Computed values

1. Ba$_{2}$GaO$_{3}$Cl in P4/nmm, #129: HSE06+BSE binding energy E$_{b}$ of the lowest-energy direct exciton 0.599 eV, n(589 nm) with excitonic effects 2.066
2. CsBa$_{2}$O$_{6}$I in R3, #146: HSE06+BSE binding energy E$_{b}$ of the lowest-energy direct exciton 1.476 eV, n(589 nm) with excitonic effects 1.876